Calculated properties

KHg2RuCl8 (P-1) was studied in r2SCAN+rVV10, where its total spin moment equals 0.00 μB per formula unit.
Within DFT (r2SCAN), tetragonal Fe₄Ni₂B₃ (I4/mcm) is found to have a total spin moment of 9.98 μB/formula unit.
Within DFT (r2SCAN), Ti6Nb3FeCo2 (Cmmm) (remark: another spin order may be lower) is found to have a magnetic moment of 2.01 μB/formula unit.
monoclinic Ca₇CoPt₂O₁₂ (C2) was studied in DFT (r2SCAN) (remark: another spin order may be lower), where its total spin moment per formula unit equals 2.99 μB.
Within DFT-PBEsol, Sc2SiS (P63/mmc) is found to have a total magnetic moment of 0.00 μB per formula unit.
hexagonal ZrCr₆Si₆ (P6/mmm) was studied in DFT-PBE, where its total spin moment per formula unit equals 0.00 μB.
monoclinic Pb₃(CO₃)₂F₂ (Cm) was studied in r2SCAN+rVV10, where its total magnetic moment equals 0.00 μB/formula unit.
Within DFT (r2SCAN), monoclinic Co₃Sn₄ (C2/m) is found to have a magnetic moment of 0.00 μB/formula unit.